{"compound": "Zn5Pt2Ba5", "space_group": "C2/m, monoclinic", "method": "r2SCAN", "density of states at the Fermi energy [per eV per atom]": 0.67}
{"compound": "Ga3InAu4La2", "space_group": "P-4m2, tetragonal", "method": "r2SCAN", "density of states at the Fermi energy [per eV per atom]": 0.55}
{"compound": "Ba2RhCu3Sb4", "space_group": "P-4m2", "method": "r2SCAN", "density of states at the Fermi energy [per eV per atom]": 0.36}
{"compound": "L21 InCu2Nd", "method": "r2SCAN", "density of states at the Fermi energy [per eV per atom]": 0.32}
{"compound": "Ba4N12Te", "space_group": "R-3, rhombohedral", "method": "r2SCAN", "density of states at the Fermi energy [per eV per atom]": 0.42}
{"compound": "IrS2 (iridium disulphide)", "space_group": "P-1, triclinic", "method": "r2SCAN+rVV10", "density of states at the Fermi energy [per eV per atom]": 0.023}